Calculated properties

* rock-salt AgF (Fm-3m): r2SCAN+D4 volume of the unit cell (8 atoms) 117.5 Å³, volume per atom 14.69 Å³
* V3MoRu2 (P4/mmm): PBEsol volume of the unit cell 80.48 Å³, number of formula units Z 1, volume per atom 13.41 Å³
* MgAl2S4 (Pnma): r2SCAN volume of the unit cell (28 atoms) 537.9 Å³
* ordered Sc0.5Al0.5N (No. 166): PET-OMat-S (machine-learned potential) volume of the unit cell (hexagonal axes, 12 atoms) 119.9 Å³
* CaCu5-type SrCu5: PET-OMAD-S (machine-learned potential) volume of the unit cell (Z = 1) 91.82 Å³
* Bi1 K3 Mg2 O6 (No. 12): r2SCAN volume of the unit cell (24 atoms) 327.0 Å³
* As1 Cu1 Na1 O4 (No. 82): MACE-MPA-0 (machine-learned potential) volume of the unit cell (Z = 2) 206.2 Å³
* Bi1 Lu1 O6 Sr2 (No. 225): BLYP+D3 volume of the unit cell (Z = 4) 635.3 Å³
* Ni1 W2 (No. 65): MACE-MPA-0 (machine-learned potential) volume of the unit cell (Z = 4) 171.2 Å³
* gamma-zirconium monohydride: r2SCAN volume of the unit cell (4 atoms) 52.40 Å³
* Mo2GeSi (Fm-3m): PBEsol volume of the unit cell 228.4 Å³, number of formula units Z 4
* Cr1 S4 V4 (No. 87): optPBE-vdW volume of the unit cell 254.1 Å³, number of atoms in the cell 18, volume per atom 14.12 Å³
* Au4 Ba1 Ga4 (No. 97): r2SCAN volume of the unit cell (Z = 2) 390.6 Å³
* wurtzite-stannite MgCu2SiS4: SevenNet-l3i5 (machine-learned potential) volume of the unit cell (16 atoms) 303.6 Å³
* NiAs-type PtPb: r2SCAN volume of the unit cell (Z = 2) 89.72 Å³
* hafnium lead carbide MAX phase: PBEsol volume of the unit cell 140.5 Å³, number of atoms in the cell 8
* barium phosphide (No. 122): r2SCAN+rVV10 volume of the unit cell (Z = 16) 2797 Å³, volume per atom 34.96 Å³
* Cd1 Cu4 Mg1 O6 (No. 25): LDA volume of the unit cell 121.1 Å³, number of formula units Z 1, volume per atom 10.09 Å³
* Hg1 S1 Se4 Zn4 (No. 160): r2SCAN+rVV10 volume of the unit cell (hexagonal axes) 688.9 Å³, number of formula units Z 3
* Ta2 W5 (No. 166): PBEsol volume of the unit cell (hexagonal axes, 21 atoms) 339.0 Å³
* Br6 Hf1 Li2 (No. 162): MACE-MPA-0+D3(BJ) (machine-learned potential) volume of the unit cell 236.8 Å³, number of atoms in the cell 9
* As1 Ba1 Cr2 O10 (No. 2): r2SCAN volume of the unit cell 414.1 Å³, number of formula units Z 2
* Th3Pt3Bi4 (R3m): r2SCAN volume of the unit cell (hexagonal axes, Z = 3) 927.6 Å³
* Zn3Ga2Al4Se12 (C2): r2SCAN+rVV10 volume of the unit cell (42 atoms) 998.8 Å³, volume per atom 23.78 Å³